When H vacancy in C6H5K2NaO7 (P-1) (site 2i at 0.28 0.7 0.89) is calculated with HSE06 (remark: further charges may be stable), the transition level above valence band (+1/0) is 2.84 eV, the transition level below conduction band (+1/0) is 3.40 eV, the transition level above valence band (0/-1) is 3.40 eV and the transition level below conduction band (0/-1) is 2.84 eV.